r2SCAN meta-GGA predicts that Ba2AgB2O6 in C2/m, No. 12 has an energy above the hull (EAH) of 0.0 meV per atom, a cohesion energy of 5.79 eV per atom and a mass per unit volume of 5.27 g/cm^3.